Simulation summary

Q: What does r²SCAN give for InNi21B20 [#221]?
A: The net magnetic moment is 0.00 μB per formula unit.

Q: What does r²SCAN give for Fe2LaSi [#194] (remark: another spin order may be lower)?
A: The net magnetic moment is 3.19 μB per formula unit.

Q: What does rev-vdW-DF2 give for POI3 [#12]?
A: The net magnetic moment is 0.00 μB per formula unit.

Q: What does LDA give for Sn5Cu6 [#15]?
A: The net magnetic moment is 0.00 μB per formula unit.

Q: What does r²SCAN give for KSi18As6 [#162]?
A: The net magnetic moment is 0.00 μB per formula unit.

Q: What does r²SCAN give for AgBr [#194]?
A: The net magnetic moment is 0.00 μB per formula unit.

Task: estimate the r²SCAN result for VK3Se4 [#217].
Answer: net magnetic moment 0.00 μB per formula unit

Task: estimate the TM result for Ni3PtO6 [#146].
Answer: net magnetic moment 0.00 μB per formula unit

Task: estimate the PBEsol result for AlMg2 [#189].
Answer: net magnetic moment 0.00 μB per formula unit

Q: What does r²SCAN give for Sn5As6 [#166]?
A: The net magnetic moment is 0.00 μB per formula unit.

Task: estimate the r²SCANh result for MgBa15Te8O40 [#1].
Answer: net magnetic moment 0.00 μB per formula unit

Q: What does r²SCAN give for FeMgLi2F7 [#46] (remark: another spin order may be lower)?
A: The net magnetic moment is 5.00 μB per formula unit.